DFT results

Ti$_{3}$Ta$_{2}$NbRu$_{6}$ (P4mm, tetragonal), neutral niobium antisite on the titanium site (site 1 of 3), 24-atom cell / r²SCAN / average outward breathing displacement of the defect's nearest neighbours: 0.029 angstrom / largest atomic shift in the host crystal: 0.035 angstrom
Pt4ZnAl3 (I4/mmm) / r²SCAN / principal component of the electric field gradient at the zinc site: -2.07 ×10²¹ V/m² / η of the EFG at Zn: 0.00 / Zn quadrupolar coupling constant C$_{Q}$ (absolute value): 6.11 MHz / position of the highest-frequency peak in the zinc NQR spectrum: 1.83 MHz
La6RuAg5 (Cmmm) / r²SCAN / resistivity × MFP, worst axis: 18.0 ×10⁻¹⁶ Ω m²
La2Zr2O7 (C2/m), at 600 K / r²SCAN / ω at 50% κ$_{ph}$ accumulation (100 nm grains): 54 1/cm / ω at 90% κ$_{ph}$ accumulation (100 nm grains): 299 1/cm
LaCrTeO$_{6}$ (P$\bar{3}$1c, trigonal) / r²SCAN+U / vibrational Helmholtz energy A$_{vib}$ at 50 K: 71 meV atom⁻¹ / vibrational Helmholtz energy A$_{vib}$ at 100 K: 69 meV atom⁻¹ / vibrational Helmholtz energy A$_{vib}$ at 200 K: 61 meV atom⁻¹ / vibrational Helmholtz energy A$_{vib}$ at 298 K: 45 meV atom⁻¹ / vibrational Helmholtz energy A$_{vib}$ at 600 K: -37 meV atom⁻¹ / vibrational Helmholtz energy A$_{vib}$ at 1000 K: -202 meV atom⁻¹
r-boron nitride, at 600 K / r²SCAN+rVV10 / median mean free path of heat carriers: 32 nm / median velocity of the phonons responsible for heat conduction: 11 km/s / median heat-carrier lifetime: 2.7 ps
Mg$_{5}$VO$_{6}$ (R$\bar{3}$m, rhombohedral) / HSE / calculated band gap: 3.2 eV
MnAu$_{14}$Sb (Amm2, orthorhombic) / r²SCAN / orbital-resolved DOS at E$_{F}$ for Mn 3d (eV⁻¹ per Mn atom): 0.31 / orbital-resolved DOS at E$_{F}$ for Au 5d (eV⁻¹ per Au atom): 0.082 / orbital-resolved DOS at E$_{F}$ for Sb 5s (eV⁻¹ per Sb atom): 0.049 / orbital-resolved DOS at E$_{F}$ for Sb 5p (eV⁻¹ per Sb atom): 0.38